Computed values

ScSe (scandium monoselenide) (P6$_3$/mmc, no. 194) by G₀W₀@r²SCAN → lifetime of electrons at 2 eV by G0W0 1.8 fs, inelastic mean free path of electrons at 2 eV by G0W0 0.4 nm, inelastic mean free path of electrons at 5 eV by G0W0 0.5 nm
IrSi$_2$ (Fm$\bar{3}$m, no. 225) by G₀W₀@r²SCAN → lifetime of electrons at 2 eV by G0W0 12.0 fs, inelastic mean free path of electrons at 2 eV by G0W0 9.1 nm, inelastic mean free path of electrons at 5 eV by G0W0 2.1 nm, lifetime of holes at 2 eV by G0W0 6.9 fs, inelastic mean free path of holes at 2 eV by G0W0 4.7 nm
Pt3Si2 (Cmcm) by G₀W₀@r²SCAN → lifetime of electrons at 2 eV by G0W0 12.8 fs, inelastic mean free path of electrons at 2 eV by G0W0 8.3 nm, inelastic mean free path of electrons at 5 eV by G0W0 2.1 nm, lifetime of holes at 2 eV by G0W0 12.9 fs, inelastic mean free path of holes at 2 eV by G0W0 3.3 nm
Ag3CdIn4 (R-3m), start: r²SCAN by G₀W₀@r²SCAN → lifetime of electrons at 2 eV by G0W0 14.6 fs, inelastic mean free path of electrons at 2 eV by G0W0 21.3 nm, lifetime of holes at 2 eV by G0W0 11.4 fs, inelastic mean free path of holes at 2 eV by G0W0 11.9 nm, inelastic mean free path of electrons at 5 eV by G0W0 4.2 nm
ScPt$_5$Al$_2$ (I4/mmm, no. 139) by G₀W₀@r²SCAN → lifetime of electrons at 2 eV by G0W0 17.0 fs, inelastic mean free path of electrons at 2 eV by G0W0 4.4 nm, inelastic mean free path of electrons at 5 eV by G0W0 1.6 nm, lifetime of holes at 2 eV by G0W0 12.0 fs, inelastic mean free path of holes at 2 eV by G0W0 3.7 nm
SrInSn$_4$ (Immm, no. 71), start: r²SCAN by G₀W₀@r²SCAN → lifetime of electrons at 2 eV by G0W0 10.1 fs, inelastic mean free path of electrons at 2 eV by G0W0 9.4 nm, lifetime of holes at 2 eV by G0W0 7.1 fs, inelastic mean free path of holes at 2 eV by G0W0 4.9 nm, inelastic mean free path of electrons at 5 eV by G0W0 1.5 nm
Sc$_2$Ge$_3$ (Immm, no. 71) by G₀W₀@r²SCAN → lifetime of electrons at 2 eV by G0W0 9.1 fs, inelastic mean free path of electrons at 2 eV by G0W0 3.3 nm, inelastic mean free path of electrons at 5 eV by G0W0 0.7 nm, lifetime of holes at 2 eV by G0W0 6.6 fs, inelastic mean free path of holes at 2 eV by G0W0 3.7 nm
Ge$_5$AsTe$_4$ (I4/mmm, no. 139) by G₀W₀@r²SCAN → lifetime of electrons at 2 eV by G0W0 18.4 fs, inelastic mean free path of electrons at 2 eV by G0W0 21.6 nm, inelastic mean free path of electrons at 5 eV by G0W0 2.7 nm, lifetime of holes at 2 eV by G0W0 9.7 fs, inelastic mean free path of holes at 2 eV by G0W0 9.0 nm